Simulation summary

cubic MnTa [Pm-3m, No. 221]
functional: PBEsol+DMFT
theoretical band gap: 0.00 eV

tetragonal Ga2Fe4Mn2C [P4/mmm, No. 123]
functional: DFT-r2SCAN
Mn local moment: 2.96 μB
Ga local moment: -0.14 μB
C local moment: -0.22 μB

monoclinic VCdRbBr6 [C2, No. 5]
functional: r²SCAN+U+rVV10
average Bader volume of Rb: 29.4 Å3
average Bader volume of Cd: 16.9 Å3
average Bader volume of V: 10.4 Å3
average Bader volume of Br: 38.7 Å3

tetragonal GaZnAg5 [P4/mmm, No. 123]
functional: DFT-r2SCAN
L* value: 95
a*: -3
yellowness (b*): 8
chroma (C*_ab): 8

monoclinic Al6CuRu2 [C2/m, No. 12], Immm-type ordering
functional: DFT-PBEsol
density of states within about 0.4 eV of the Fermi energy: 0.483 states/eV per atom

melt-quenched amorphous SiN:H (43 at.% Si, 29 at.% N and 28 at.% H, 2.331 g/cc)
functional: r²SCAN+rVV10
remark: a learned potential made the glass
κ_min (Cahill-Pohl, 300 K): 1.4 W/(m K)
Cahill-Pohl lower limit to the thermal conductivity at high T: 1.8 W/(m K)
longitudinal acoustic (LA) sound velocity v_LA: 7.85 km s⁻¹
transverse sound velocity: 4.47 km s⁻¹

monoclinic gallium(II) selenide [C2/m, No. 12], T = 300 K
functional: r²SCAN+rVV10
lattice contribution to the thermal conductivity along a within one grain of size 100 nm: 1.4 W/(m K)
b-axis lattice thermal conductivity of a single 100 nm grain: 8.7 W/(m K)
lattice thermal conductivity κ_L of an individual 100 nm crystallite along the c axis: 1.9 W/(m K)

Ni3Ag2In [C2], at 20 GPa
functional: PBEsol+DMFT
highest long-lived on-site d-electron moment in the paramagnetic (PM) phase: 0.166 μB
maximum instantaneous local moment of a d shell: 0.971 μB
quasiparticle mass renormalization: 1.636